Calculated properties

With r2SCAN+D4, we obtain for LaRu4P12 in Im-3 a unit cell volume (Z = 2) of 523.6 Å³.
With r2SCAN, we obtain for Ni2Cu5Sn4Sb4 in P-3m1 a unit cell volume of 287.7 Å³ and a number of atoms in the cell of 15.
With PBE, we obtain for YIn2GaO6 in P-6m2 a unit cell volume (Z = 1) of 135.6 Å³ and a volume per atom of 13.56 Å³.
With r2SCAN, we obtain for Pd3Sb in I4/mmm a unit cell volume (8 atoms) of 129.8 Å³ and a volume per atom of 16.23 Å³.